DFT results

With r2SCAN with HSE06's shift, we obtain for melt-quenched amorphous Zn-Sn-O (cation ratio Zn:Sn = 57:43) (remark: a learned potential made the glass) a refractive index at 633 nm of 2.074.